When FeCrBr6 [R3] is calculated with r2SCAN+rVV10, the exchange splitting of the conduction band minimum is 0.00 eV.